Compound; Functional; Remark; Result
Al0.3125Ga0.6875As/In0.0625Al0.4375Ga0.5As0.3125P0.6875 heterojunction, strained to Al0.3125Ga0.6875As (001); HSE06+SOC; -; "electron barrier from the first layer into the second -0.156 eV; hole barrier from the first layer into the second 0.291 eV; calculated first layer's gap 1.713 eV; calculated second layer's gap 1.848 eV"
In0.3125Al0.3125Ga0.375Sb/GaSb heterojunction, strained to GaSb (001); HSE06+SOC; -; "electron barrier from the first layer into the second -0.188 eV; hole barrier from the first layer into the second -0.033 eV; calculated first layer's gap 0.809 eV; calculated second layer's gap 0.589 eV"
In0.5Ga0.5P/In0.5Al0.5As0.5625P0.4375 heterojunction, strained to GaAs (001); HSE06+SOC; -; "electron barrier from the first layer into the second 0.0948 eV; hole barrier from the first layer into the second -0.124 eV; calculated first layer's gap 1.94 eV; calculated second layer's gap 1.91 eV"
β-Al0.5Ga1.5O3/β-AlGaO3 on β-Ga2O3(010); a dielectric-dependent hybrid+SOC; -; "electron barrier from the first layer into the second 0.598 eV; calculated first layer's gap 5.440 eV; calculated second layer's gap 6.116 eV"
Al0.4375Ga0.5625As/Al0.25Ga0.75As heterojunction, strained to GaAs (001); HSE06+SOC; -; "electron barrier from the first layer into the second -0.185 eV; hole barrier from the first layer into the second -0.108 eV; calculated first layer's gap 1.916 eV; calculated second layer's gap 1.623 eV"
In0.4375Al0.5625As/In0.8125Ga0.1875P heterojunction, strained to In0.8125Ga0.1875P (001); HSE06+SOC; -; "electron barrier from the first layer into the second -0.268 eV; hole barrier from the first layer into the second 0.182 eV; calculated first layer's gap 1.613 eV; calculated second layer's gap 1.527 eV"
In0.875Al0.125P/In0.4375Ga0.5625As heterojunction, strained to InP (001); HSE06+SOC; -; "electron barrier from the first layer into the second -0.464 eV; hole barrier from the first layer into the second -0.481 eV; calculated first layer's gap 1.573 eV; calculated second layer's gap 0.627 eV"
AlAs0.5625Sb0.4375/In0.375Al0.625As heterojunction, strained to InP (001); HSE06+SOC; -; "electron barrier from the first layer into the second -0.163 eV; hole barrier from the first layer into the second 0.222 eV; calculated first layer's gap 1.553 eV; calculated second layer's gap 1.611 eV"
Al0.1875Ga0.8125N/In0.0625Al0.125Ga0.8125N heterojunction, strained to Al0.1875Ga0.8125N (0001); HSE06+SOC; -; "electron barrier from the first layer into the second -0.277 eV; calculated first layer's gap 3.60 eV; calculated second layer's gap 3.19 eV"
Si0.53125Ge0.46875/Si heterojunction, strained to Si0.53125Ge0.46875 (001); HSE06+SOC; -; "electron barrier from the first layer into the second -0.410 eV; hole barrier from the first layer into the second 0.249 eV; calculated first layer's gap 0.975 eV; calculated second layer's gap 0.814 eV"
In0.625Al0.375As0.375P0.625/InP heterojunction, strained to InP (110); HSE06+SOC; -; "electron barrier from the first layer into the second -0.247 eV; hole barrier from the first layer into the second 0.062 eV; calculated first layer's gap 1.569 eV; calculated second layer's gap 1.384 eV"
In0.8125Ga0.1875As/In0.25Al0.75As on In0.375Al0.625As(001); HSE06+SOC; -; "electron barrier from the first layer into the second 0.919 eV; hole barrier from the first layer into the second 0.499 eV; calculated first layer's gap 0.433 eV; calculated second layer's gap 1.85 eV"
Cd0.625Mg0.375S0.8125Te0.1875/Hg0.0625Zn0.9375Se0.375Te0.625 heterojunction, strained to InP (110); HSE06+SOC; -; "electron barrier from the first layer into the second 0.446 eV; hole barrier from the first layer into the second -0.953 eV; calculated first layer's gap 2.164 eV; calculated second layer's gap 1.657 eV"
LaAl0.5Y0.5O3/La0.5Bi0.5ScO3 heterojunction, strained to LaInO3 (001); a dielectric-dependent hybrid+SOC; this method failed a lab check: barrier for electrons; electron barrier from the first layer into the second -2.008 eV
In0.25Ga0.75As/InAs0.625P0.375 heterojunction, strained to InP (001); HSE06+SOC; -; "electron barrier from the first layer into the second -0.0492 eV; hole barrier from the first layer into the second 0.138 eV; calculated first layer's gap 0.609 eV; calculated second layer's gap 0.697 eV"
Si0.75Ge0.25/Si0.46875Ge0.53125 on Si0.75Ge0.25(001); HSE06+SOC; -; "electron barrier from the first layer into the second 0.144 eV; hole barrier from the first layer into the second -0.285 eV; calculated first layer's gap 1.02 eV; calculated second layer's gap 0.879 eV"